First-principles data

When monoclinic technetium dioxide (TcO<sub>2</sub>) [P2<sub>1</sub>/c] is calculated with DFT-r2SCAN, the log moment slope with log volume is 2.53 and the hydrostatic bulk modulus is 197 GPa.
We ran DFT-r2SCAN on tetragonal HfO<sub>8</sub>Si<sub>2</sub>Zr [I-4m2] and found that its energy above hull is 0.0 meV/atom, its cohesive energy is 7.11 eV/atom, its density is 5.78 g/cm³ and its formation energy with spin-orbit coupling is -3.435 eV/atom.
When orthorhombic AlGaSi2Sr3 [Imm2, no. 44] is calculated with DFT-r2SCAN, the bulk modulus is 47 GPa.
We ran r2SCAN with HSE06's shift on glassy ITZO (Zn:Sn:In = 61:21:18) (remark: a learned potential made the glass) and found that its refractive index at 633 nm is 2.096.
We ran r2SCAN with spin–orbit coupling on holes in tetragonal Pb<sub>3</sub>SnTe<sub>4</sub> [P4/mmm] (remark: The undoped crystal's own electrons and holes change the coefficient by 10 μV/K or more up to 10¹⁹ per cm³ at 300 K, up to 10¹⁹ at 600 K and up to 10²⁰ at 900 K, and the second set's often at heavier doping and lower temperature too. Those values, of which some even have their sign reversed, hang on the gap, and on giving electrons and holes the same relaxation time. r2SCAN usually makes a gap too narrow. HSE06 gives these bands a gap of 0.06 eV) and found that its Seebeck coefficient at 900 K (doping 1e+18 per cm³) is -7 μV/K, its Seebeck coefficient at 900 K (doping 1e+19 per cm³) is 26 μV/K, its Seebeck coefficient at 900 K (doping 1e+20 per cm³) is 184 μV/K and its Seebeck coefficient at 900 K (doping 1e+21 per cm³) is 104 μV/K.
When GdMn3V4O12 [R-3] is calculated with r2SCAN+U (remark: has imaginary modes; without LO-TO splitting), the top optical phonon is 593 cm⁻¹.
When monoclinic C<sub>6</sub>F<sub>2</sub>N<sub>4</sub>S<sub>2</sub> [P2<sub>1</sub>/c] (at 6 GPa) is calculated with r2SCAN+SOC, the hole mass (harmonic mean over directions) is 2.273 m_e.
When monoclinic Cu<sub>2</sub>FeZn<sub>8</sub> [C2/m] is calculated with DFT-r2SCAN, the net moment is 0.0 μB per atom.
We ran DFT-r2SCAN on Ru2TiAl [P4/mmm] and found that its electrons per atom (filled shells, Ru 4d) is 7.5, its band centre from the Fermi level (filled shells, Ru 4d) is -2.21 eV, its electrons per atom (filled shells, Ti 3d) is 2.7, its band centre from the Fermi level (filled shells, Ti 3d) is -2.21 eV, its electrons per atom (filled shells, Al 3p) is 2.1 and its band centre from the Fermi level (filled shells, Al 3p) is -3.41 eV.
We ran DFT-r2SCAN on AgZnGa2 [Pmna] and found that its states at the Fermi level is 0.30 per eV per atom.
When TiPtNiHg [I-4m2] is calculated with SevenNet-0 (machine-learned potential) (remark: doubtful: it relaxed to a cell whose proportions differ from the given one's by over 8%), the energy of formation is -0.4 eV per atom.
When hexagonal Sb2Te [P-3m1] is calculated with r2SCAN+rVV10, the net moment is 0.0 μB per atom.
We ran r2SCAN+rVV10 on orthorhombic AtGdPo [Pmmn] and found that its electrons per atom (filled shells, At 6p) is 5.2 and its band centre from the valence band top (filled shells, At 6p) is -2.09 eV.
We ran r2SCAN+rVV10 on cubic PaRbS<sub>3</sub> [Pm-3m] and found that its volume is 29 Å³ per atom.
We ran DFT-r2SCAN on La2FeAl4Ge2 [I4/mmm] and found that its computed band gap is 0.0 eV.
We ran DFT-r2SCAN on trigonal Ir<sub>2</sub>RuY<sub>3</sub> [P-3m1] and found that its resistivity times mean free path along worst axis is 12.8 ×10⁻¹⁶ Ω m².
When Ra2FeWO6 [I4/mmm] is calculated with r2SCAN+U, the sizes of spin moments (with spin-orbit coupling, Fe) is 3.45 μB.
We ran HSE06 with spin–orbit coupling on CuAlSnSe4 [I-4] and found that its undoped Seebeck coefficient with scattering by density of states (900 K) is -816 μV/K.
When Fm-3m Al(110) on Fm-3m LaH<sub>2</sub>(110), coincidence cell 3 is calculated with r2SCAN+rVV10, the work of separation is 1.50 J/m², the shortest distance across is 1.93 Å and the contact potential is 2.52 eV.
We ran HISS on the trigonal Ag<sub>2</sub>Pt (10-11) surface [P-3m1] (4.6 Å film) and found that its computed band gap is 0.0 eV.
When Ru2GaAl [P4/mmm] is calculated with DFT-r2SCAN, the absorption of a small sphere in water (400 to 700 nm) is 24 μm²/μm³ and the absorption of a small sphere in water (700 to 1350 nm) is 3.8 μm²/μm³.
We ran DFT-r2SCAN on tetragonal CuPt<sub>9</sub>Rh<sub>2</sub> [P4/mmm] and found that its largest spin moment within a sphere is 0.61 μB.
When In2Al2AsSb3 [R3m] is calculated with r2SCAN+SOC, the volume is 31 Å³ per atom.
When monoclinic nickel phosphorus trisulfide (NiPS<sub>3</sub>) [C2/m] (at 300 K) is calculated with r2SCAN+rVV10, the lattice thermal conductivity within one 100 nm grain (a) is 7.9 W/(m K), the lattice thermal conductivity within one 100 nm grain (b) is 7.5 W/(m K) and the lattice thermal conductivity within one 100 nm grain (c) is 1.6 W/(m K).
When KC8 [Fddd] is calculated with DFT-r2SCAN, the wavelength (dip in reflectance) is 460 nm and the reflectance (dip in reflectance) is 1 %.
We ran DFT-r2SCAN on orthorhombic CHf<sub>3</sub>P [Cmcm] and found that its energy of formation is -1.1 eV per atom.
We ran r2SCAN+rVV10 on monoclinic NpRb<sub>2</sub>SbTe<sub>4</sub> [P2/m] and found that its mean Bader charge (Rb) is 0.77 e, its mean Bader charge (Np) is 1.67 e, its mean Bader charge (Sb) is 0.75 e and its mean Bader charge (Te) is -0.99 e.
When Cu2Ge [I4/mmm] is calculated with DFT-r2SCAN (remark: elastically unstable), the density is 8.39 g/cm³.
When monoclinic Cu<sub>2</sub>FPS<sub>4</sub>Sn [P2<sub>1</sub>] is calculated with r2SCAN+rVV10, the energy of formation is -0.7 eV per atom.
When monoclinic InO<sub>6</sub>Sr<sub>2</sub>Te [P2<sub>1</sub>/c] is calculated with DFT-r2SCAN, the resistivity times mean free path along worst axis is 42.9 ×10⁻¹⁶ Ω m².
We ran DFT-r2SCAN on tetragonal dysprosium arsenate (DyAsO<sub>4</sub>) [I4<sub>1</sub>/amd] and found that its electron mass (in the ab plane) is 0.49 m_e and its electron mass (along c) is 0.44 m_e.
We ran DFT-r2SCAN on chrysoberyl (beryllium aluminate) (at 600 K) and found that its frequency below which heat is carried in 100 nm grains (50%) is 196 cm-1 and its frequency below which heat is carried in 100 nm grains (90%) is 461 cm-1.